compound; space group; theory; remark; result
Y₂ZrTe₄; #12; r2SCAN+rVV10; metallic, and in good metals electrons carry most of the heat; "Pugh's ductility index (B/G) 1.77; vl 3.86 km s⁻¹; transverse speed of sound 2.19 km s⁻¹; mean sound velocity vm 2.43 km s⁻¹; Debye characteristic temperature 231 K; κ_min 0.46 W m-1 K-1"
cubic perovskite KCaCl₃; -; r2SCAN+rVV10; -; "elastic tensor component C11 67.8 GPa; elastic tensor component C12 9.1 GPa; elastic tensor component C44 8.6 GPa"